Calculated properties

r²SCAN+rVV10 gives NbO(SeO$_{3}$)F (space group P2$_{1}$2$_{1}$2$_{1}$, #19) a unit cell volume of 409.6 Å³ and a number of atoms in the cell of 28.